compound	space group	case	method	remark	result
Sr3V2O8	R-3m	-	PBE0	-	magnetic moment per atom 0.00 μB/atom
Gd3BiO3	C2/m, no. 12	-	DFT-r2SCAN	-	electron effective mass at 12° from the c axis 1.4 m_e; electron effective mass along b 4.0 m_e; electron mass in a direction 12° away from the perpendicular to the b–c plane 4.7 m_e
Sr2ZnGe2	C2/m	-	DFT-r2SCAN	-	ε″ (interband, 3 eV) 18; ε″ (interband, 5 eV) 5.3
K2CrO4	Pnma, no. 62	-	r²SCAN+D4	without LO-TO splitting	maximum zone-center phonon frequency (no LO-TO splitting) 980 cm⁻¹
HgGaSbTe	R3m	-	r²SCAN+rVV10	-	density 6.88 g/cm³; cohesive energy per atom 2.45 eV per atom
Ba3Ti2VO9	C2/m	-	r²SCAN+U	-	energy above the convex hull 29 meV per atom; density 6.12 g/cm³
ZrNi2Si2	I4/mmm, no. 139	-0.75% biaxial strain in the (110) plane	r²SCAN+rVV10	-	calculated band gap 0.00 eV
NaMgCuH4	P21/m, no. 11	-	r²SCAN shifted to the HSE06 gap	-	refractive index n (λ → ∞) 2.03; optical permittivity ε_opt 4.13; n at 589 nm 2.12; long-wavelength refractive-index anisotropy 0.086; birefringence Δn at 589 nm 0.105; Abbe coefficient 16
Cu2Te3	C2/m, no. 12	-	r²SCAN+rVV10	-	DOS at the Fermi level 0.38 per eV per atom
Sc2IrPd3Ge4	P-4m2, no. 115	-	DFT-r2SCAN	-	unscreened free-electron (Drude) plasma energy 4.05 eV; lowest principal unscreened plasma frequency 3.87 eV; lowest bulk plasmon energy 16.89 eV; −ε_1/ε_2 at 633 nm 0.10; solar absorptance α_s (opaque) 42 %; T_lum (film thickness 10 nm) 24 %
Ti5C4O	Immm, no. 71	-	DFT-r2SCAN	-	CIELAB lightness L* 67; CIELAB a* -1; color parameter b* -7; CIELAB chroma C* 7
K2UO4	I4/mmm, no. 139	-	r²SCAN+D3(BJ)	-	lowest Γ-point phonon frequency excluding acoustic modes (imaginary reported as negative) 101.8 cm⁻¹; mean high-frequency relative permittivity 3.580; isotropically averaged refractive index n(λ → ∞) 1.892; refractive index difference n_e − n_o -0.241
In2Se2S	I41md, no. 109	tin replacing indium (Sn_In)	r²SCAN+rVV10 with HSE06 band edges	-	unpaired-spin count for q = +1 0.00; unpaired-spin count for q = 0 1; unpaired-spin count for q = -1 0.00
LaMnN2	Pmmn, no. 59	-	DFT-r2SCAN	-	rms displacement of N along the a axis at 298 K 0.084 Å; rms displacement u_rms of N along [010] at T = 298 K 0.068 Å; root-mean-square displacement of nitrogen along the c axis at 298 K 0.079 Å
V3FeCo4	I4/mmm, no. 139	at 7.5 GPa	DFT-PBEsol	-	mean atomic volume 10.6 Å^3/atom
Sc6Zn5Ge	Cmmm, no. 65	-	DFT-r2SCAN	-	Sc 3d projected DOS at the Fermi level (states/eV per Sc atom) 1.29; Zn 3d projected DOS at the Fermi level (states/eV per Zn atom) 0.022; Ge 4s projected DOS at the Fermi level (states/eV per Ge atom) 0.008; Ge 4p projected DOS at the Fermi level (states/eV per Ge atom) 0.14
Eu2SiO4(CO3)	P-1, no. 2	-	DFT-r2SCAN	-	effective density of states in the valence band at 300 K 1.6e+20 per cm³; energy offset ΔE to the next same-spin valence band 0.03 eV; energy distance to the opposite-spin VBM 0.20 eV
LiGaTe2	P-4m2, no. 115	-	PET-MAD-S 1.6+D3(BJ) (machine-learned potential)	-	formation energy per atom -0.73 eV per atom
NdNi2P2	I4/mmm, no. 139	-	DFT-r2SCAN	-	real part of the dielectric function at 633 nm 1.1; imaginary part of the dielectric function at 633 nm 15
Al20Si4P15	Pmma	-	DFT-r2SCAN	-	width of the hyperbolic energy window 0.31 eV; C* (CIE L*C*h) 4; L* 62; redness (a*) -1; b* 4; lowest plasma energy E_p over electric-field directions 0.01 eV
SbAs2P	Pm, no. 6	at 300 K	r²SCAN+rVV10	-	ω at 50% κ_ph accumulation (100 nm grains) 67 cm⁻¹; ω at 90% κ_ph accumulation (100 nm grains) 111 cm⁻¹
TlOsOCl4	C2/m, no. 12	-	r²SCAN+rVV10	-	in-plane effective electron mass m*_e,∥ 2.2 m_e; electron DOS mass m_de 3.0 m_e; conduction-band effective DOS at 300 K 1.3e+20 per cm³; E(next same-spin CB) − E(lowest CB) 0.71 eV; hole effective mass m_h* 0.60 m_e; hole effective mass parallel to the layers 0.41 m_e
Mg3Ag2Au	P4/mmm	-	DFT-r2SCAN	-	elastic stiffness constant C11 99.8 GPa; elastic stiffness constant C12 65.2 GPa; elastic stiffness constant C13 66.6 GPa; elastic stiffness constant C33 95.2 GPa; elastic stiffness constant C44 55.9 GPa; elastic stiffness constant C66 54.9 GPa
V3AuN	Pm-3m, no. 221	-	DFT-r2SCAN	-	density of states at the Fermi level with spin-orbit coupling 0.72 per eV per atom